At the r2SCAN level, trigonal Rb$_{3}$ScAs$_{2}$O$_{8}$ (P$\bar{3}$m1) shows an electron density of states mass of 0.66 m_e, an effective density of conduction states at 300 K of 1.3e+19 per cm³, a distance to the next conduction band of 0.52 eV, a hole mass of 4.9 m_e, a hole density of states mass of 10 m_e and an effective density of valence states at 300 K of 8.3e+20 per cm³.
At the r2SCAN level, Rb2KYbF6 (P21/c) shows an electron density of states mass of 30 m_e, an effective density of conduction states at 300 K of 4.2e+21 per cm³, a distance to the next conduction band of its spin of 0.00 eV, a distance to the conduction bottom of the other spin of 3.85 eV, a hole density of states mass of 39 m_e and an effective density of valence states at 300 K of 6.2e+21 per cm³.
According to r2SCAN, monoclinic Rb$_{3}$PuP$_{2}$O$_{8}$ (C2/m) has an electron density of states mass of 13 m_e, an effective density of conduction states at 300 K of 1.2e+21 per cm³, a distance to the next conduction band of its spin of 0.00 eV, a distance to the conduction bottom of the other spin of 1.42 eV, a hole density of states mass of 24 m_e and an effective density of valence states at 300 K of 2.9e+21 per cm³.
According to r2SCAN, monoclinic Li$_{3}$Mg$_{2}$PaSe$_{6}$ (lithium magnesium protactinium selenide) (C2/m) has an electron density of states mass of 25 m_e, an effective density of conduction states at 300 K of 3.1e+21 per cm³, a distance to the next conduction band of 0.13 eV, a hole mass of 0.86 m_e, a hole density of states mass of 1.7 m_e and an effective density of valence states at 300 K of 5.7e+19 per cm³.